Calculated properties

Crystal & Symmetry & System & Theory & Modulus of elasticity in shear [GPa] & Young's modulus [GPa] \\
\hline
FeRu3Ir4 & Cmmm & no spin & PBE & 220 & 538 \\
GaTaTiC & No. 160 & - & r2SCAN & 102 & 257 \\